NaCl-type VH | r2SCAN | cell volume (Z = 4): 60.56 Å³
Cu3AsS4 in I-42m | PBEsol | unit cell volume: 284.4 Å³ | number of formula units Z: 2
manganese rhodium arsenide Mn2Rh3As in P-3m1 | vdW-DF-C09 | cell volume V: 83.01 Å³ | number of formula units Z: 1
Rh3Pb2S2 in R-3m | MACE-MPA-0 (machine-learned potential) | unit cell volume (hexagonal axes, Z = 3): 407.7 Å³
CaCO3 in P321 | MACE-MPA-0 (machine-learned potential) | conventional cell volume: 190.5 Å³ | number of formula units Z: 3
Ba2CaB2O6 in C2/m | MACE-MPA-0 (machine-learned potential) | cell volume (Z = 2): 319.0 Å³
gadolinium yttrium oxide GdY15O24 in C2 | r2SCAN | unit-cell volume (Z = 2): 1198 Å³ | volume per atom: 14.98 Å³
BeZn7S5Se3 in P3m1 | PET-OMat-S+D3(BJ) (machine-learned potential) | cell volume: 318.3 Å³ | number of atoms in the cell: 16
Ta3Nb5Pt2 intermetallic in Amm2 | HSE06 | cell volume V: 346.3 Å³ | number of formula units Z: 2
ZrCuPdAu intermetallic in Pmmm | vdW-DF-cx | cell volume V: 65.22 Å³ | number of atoms in the cell: 4
CrAs3Se6S2 in C2/m | rev-vdW-DF2 | volume of the conventional unit cell (Z = 2): 527.8 Å³
Sr3Ca3Au2Zn2 intermetallic in Amm2 | PET-OMAD-S (machine-learned potential) | unit cell volume: 589.9 Å³ | number of atoms in the cell: 20 | volume per atom: 29.49 Å³
CdZn3S3Te in P3m1 | Stillinger-Weber (force field) | unit cell volume: 186.4 Å³ | number of atoms in the cell: 8
Nd2Mg3Te5 in P-3m1 | r²SCAN+rVV10 | cell volume V (10 atoms): 285.0 Å³
Ru2Co2NiSi10 in Cm | MACE-MPA-0 (machine-learned potential) | volume of the conventional unit cell: 414.0 Å³ | number of formula units Z: 2 | volume per atom: 13.80 Å³
Sr6SiGeO2 in Imm2 | MACE-MPA-0 (machine-learned potential) | conventional cell volume (20 atoms): 513.2 Å³ | volume per atom: 25.66 Å³